DFT-r2SCAN predicts that Mn₂CrGa₃ (P4/mmm) (remark: not the ground state) has a unit cell volume of 172.3 Å³, a number of atoms in the cell of 12 and a volume per atom of 14.36 Å³. DFT (LDA) predicts that rock-salt RbCl (Fm-3m) has a cell volume V of 260.3 Å³ and a number of formula units Z of 4.